First-principles data

Crystal  Symmetry  System  Method  Electronic density of states near the Fermi level (within about 0.4 eV) [states/eV per atom]
Ca2Ag8ZnHg  P-6m2  constrained to the Sr2Ag8ZnHg lattice  hybrid DFT (HSE06)  0.327